Simulation summary

Crystal & Space group & Theory & Doping-optimized n-type power factor at 600 K for a 10 fs scattering time [μW/(cm K²)] & Doping-optimised n-type power factor along the most favourable axis at 600 K for a 10 fs scattering time [μW/(cm K²)] & (S²σ)_max for hole doping (CRTA, τ = 10 fs, T = 600 K) [μW/(cm K²)] & Best-axis power factor S²σ at optimal hole doping at 600 K for a relaxation time of 10 fs [μW/(cm K²)] & Inertial (conductivity) effective mass at 10²¹ holes/cm³ and 600 K [m_0] & CRTA Seebeck coefficient α at a p-type doping level of 10²¹ cm⁻³ and 600 K [μV/K] \\
\hline
rhombohedral HgCd4S5 (mercury cadmium sulfide) & R3m, No. 160 & Boltzmann transport at a constant relaxation time (r²SCAN's bands fitted to HSE06's, with spin-orbit coupling) & 4.1 & 4.5 & 13.5 & 17.7 & 1.38 & 75.6 \\